When a neutral antimony-on-phosphorus antisite defect (site 3 of 3) in In6P3As2Sb [#1] (relative to the pure elements, supercell of 36 atoms) is calculated with DFT-PBEsol, the formation energy is 0.32 eV. When a neutral sulfur-on-tin antisite defect in CaAg2SnS4 [#121] (relative to the pure elements, supercell of 32 atoms) is calculated with SG4 (remark: doubtful: it includes the strain energy of another functional's geometry), the formation energy is 3.52 eV. We ran DFT-r2SCAN on a neutral vacant scandium site in SmScHgTl [#216] (at the Sc-rich extreme) and found that its formation energy is 1.13 eV. When a neutral vacant scandium site in MgSc2Au [#123] (relative to the pure elements, supercell of 32 atoms) is calculated with DFT-r2SCAN, the formation energy is 1.52 eV. When a neutral oxygen interstitial in ZrMoAl6 [#123] (relative to the pure elements, supercell of 32 atoms) is calculated with DFT-HSE06 (remark: doubtful: it includes the strain energy of another functional's geometry), the formation energy is -1.51 eV. We ran DFT-HSE06 on a neutral Se vacancy (site 2 of 2) in AuGaSe2 [Cc] (32-atom cell, from the pure elements) (remark: doubtful: it includes the strain energy of another functional's geometry) and found that its formation energy is 1.74 eV. When a neutral antimony-on-phosphorus antisite defect (site 1 of 2) in ordered InP0.6Sb0.4 [#5] (relative to the pure elements, supercell of 30 atoms) is calculated with DFT (LDA) (remark: doubtful: it includes the strain energy of another functional's geometry), the formation energy is 0.13 eV. When a neutral carbon interstitial in ZrOsAs [#157] (relative to the pure elements, supercell of 27 atoms) is calculated with r2SCAN+SOC (remark: doubtful: it includes the strain energy of another functional's geometry), the formation energy is 1.01 eV.